DFT results

formula & space group & method & result \\
\hline
triclinic Cs$_2$SbCl$_4$F$_2$ & P$\bar{1}$ & r2SCAN+rVV10 & energy offset ΔE to the next same-spin valence band 1.97 eV \\
Sr3Fe2RhO9 & P-3m1 & r2SCAN+U & energy offset ΔE to the next same-spin valence band 0.00 eV \\
spinel LiCrGeO$_4$ & Imma & r2SCAN+U & energy offset ΔE to the next same-spin valence band 0.40 eV \\
orthorhombic CsSrFeF$_6$ & Imma & r2SCAN+U & energy offset ΔE to the next same-spin valence band 0.72 eV \\
trigonal Co(BrO$_4$)$_2$·6H$_2$O & P$\bar{3}$m1 & r2SCAN+rVV10 & energy offset ΔE to the next same-spin valence band 0.00 eV; ΔE to VB top of opposite spin 0.96 eV \\
monoclinic K$_2$Ag(CO$_3$)$_2$ & C2/m & r2SCAN & energy offset ΔE to the next same-spin valence band 0.51 eV \\
K3Ce3US8 & R-3m & r2SCAN+rVV10 & energy offset ΔE to the next same-spin valence band 0.00 eV; ΔE to VB top of opposite spin 2.14 eV \\
cubic Rb$_2$ZnNiF$_6$ & Fm$\bar{3}$m & r2SCAN+U & energy offset ΔE to the next same-spin valence band 0.39 eV \\